Crystal  Symmetry  Theory  Superconducting energy gap [meV]  Spread in the pairing gap Δ [%]  London magnetic penetration depth [nm]  Coherence length [nm]  γ (with electron-phonon mass enhancement) [mJ/(K² mol of formula units)]  Fermi-level density of states g(E_F) summed over spin [per eV per atom]
Heusler Ru2TiGa  No. 225  DFT (r2SCAN)  0.22  58  52  250  11  0.78